Calculated properties

1. melt-quenched amorphous lanthanum aluminum silicon tantalum oxide (Al/(La+Al+Si+Ta) = 0.26, Si/(La+Al+Si+Ta) = 0.14, Ta/(La+Al+Si+Ta) = 0.09): DFT-HSE06 (remark: a learned potential made the glass) computed gap with tail states 5.467 eV
2. amorphous La50Si28Al22 oxide: DFT-HSE06 (remark: a learned potential made the glass) computed gap with tail states 5.515 eV
3. melt-quenched amorphous silicon magnesium tantalum titanium oxide (Mg/(Si+Mg+Ta+Ti) = 0.25, Ta/(Si+Mg+Ta+Ti) = 0.11, Ti/(Si+Mg+Ta+Ti) = 0.09): DFT-HSE06 (remark: a learned potential made the glass) computed gap with tail states 4.830 eV
4. amorphous Si71Al22Ti7 oxynitride with 14% N: DFT-HSE06 (remark: a learned potential made the glass) computed gap with tail states 3.699 eV